First-principles data

Formula  Space group  Case  Method  Remark  Cleaving energy [J m-2]
SnSb₂Te₄  R-3m, no. 166  two-dimensional crystal, 1 layer thick  rev-vdW-DF2  -  0.36
HfSnSe2Te2  Pm  sheet, 2 layers  PBE+D3(BJ)  -  0.37
1T-TaS₂  P-3m1, no. 164  two-dimensional crystal, 1 layer thick  r2SCAN+D3(BJ)  -  0.46
WSeTe  Pm, no. 6  two-dimensional crystal, 1 layer thick  PET-OMat-S+D3(BJ) (machine-learned potential)  -  0.57
beta-PbO  Pbcm, no. 57  two-dimensional crystal, N = 2 layers  MACE-MPA-0+D3(BJ) (machine-learned potential)  -  0.47
MoSeTe  P63mc  sheet, 3 layers  PET-OMat-S+D3(BJ) (machine-learned potential)  -  0.61
ScBiSb₂Te₆  Pm, no. 6  two-dimensional crystal, N = 2 layers  PBE+D3(BJ)  -  0.48
ScSb3Se2Te4  Pm  sheet, 1 layer  PBE+D3(BJ)  -  0.44
CuSnS₂  P4mm, no. 99  two-dimensional crystal, N = 2 layers  rev-vdW-DF2  doubtful  0.64
Sb2O2BrI  P4mm  sheet, 2 layers  PET-OMat-S+D3(BJ) (machine-learned potential)  -  0.34
6H-CdI₂  P-3m1, no. 164  two-dimensional crystal, N = 4 layers  LDA  -  0.12
ordered Mg₀.₅Cd₀.₅Cl₂  C2/m, no. 12  two-dimensional crystal, 1 layer thick  MACE-MPA-0+D3(BJ) (machine-learned potential)  -  0.20
TlGaSeTe  P3m1, no. 156  two-dimensional crystal, 1 layer thick  PET-OMat-S+D3(BJ) (machine-learned potential)  -  0.31
BiSb₅Te₉  Cm, no. 8  two-dimensional crystal, N = 2 layers  r2SCAN+D3(BJ)  -  0.32
LaBiO2I2  P4mm  sheet, 1 layer  SevenNet-0+D3(BJ) (machine-learned potential)  -  0.32
Sn2S3Se  Cm  sheet, 2 layers  r2SCAN+D3(BJ)  -  0.30
BN  Fmm2, no. 42  two-dimensional crystal, 1 layer thick  LDA  -  0.31
WO2  R3m  sheet, 1 layer  PET-OMAD-S+D3(BJ) (machine-learned potential)  -  0.59
ordered InSe₀.₅S₀.₅  P3m1, no. 156  two-dimensional crystal, N = 4 layers  PBE+D3(BJ)  -  0.32
1T-TiSe₂  P-3m1, no. 164  two-dimensional crystal, 1 layer thick  PBE+D2  -  0.32
ordered Zr₀.₅Ti₀.₅NCl  P2/m, no. 10  two-dimensional crystal, 1 layer thick  r²SCAN  doubtful: it includes the strain energy of another functional's geometry  0.02
In₃Te₄  R-3m, no. 166  two-dimensional crystal, 1 layer thick  PBE+D3(BJ)  -  0.44
ordered ZrSSe₀.₅Te₀.₅  Pm, no. 6  two-dimensional crystal, N = 3 layers  r2SCAN+D3(BJ)-ATM  -  0.27
Sb₂Te₃  Pnma, no. 62  two-dimensional crystal, 1 layer thick  PBE+D3  -  0.32